DFT results

r2SCAN+rVV10 run on tetragonal Na4Ag2PbBr4Cl4 (I4/mmm) finished: total magnetic moment per atom = 0.00 μB per atom
r2SCAN+D3(BJ)-ATM run on rhombohedral CdGa4P4Te (R3m) finished: conduction-band effective mass = 0.15 mₑ